DFT results

* IrPSe (Pmn2$_1$): r2SCAN energy above hull 48 meV/atom, cohesive energy 5.06 eV/atom, density 9.80 g/cm³, formation energy with spin-orbit coupling -0.701 eV/atom; vs experiment: IrPSe (pyrite-type derivative): density 10.3 g/cm³ (298 K, ordered, X-ray density)
* SrCo$_2$AsP (I4mm): r2SCAN interband ε2 (3 eV) 6.1, interband ε2 (5 eV) 7.8
* HTeO$_3$ (Pna2$_1$): r2SCAN+rVV10 electron mass within layers 4.0 m_e, electron density of states mass 8.6 m_e, effective density of conduction states at 300 K 6.3e+20 per cm³, distance to the next conduction band 0.00 eV, hole mass 2.3 m_e, hole mass within layers 2.0 m_e
* PbSi$_5$C$_6$ (Pmm2): PET-OMAD-S (machine-learned potential) lowest optical phonon at the zone centre (negative if imaginary) 107.0 cm⁻¹, mean lattice thermal conductivity at 300 K 96.02 W/(m K), mean lattice thermal conductivity at 300 K with a single isotope of each element 104.2 W/(m K)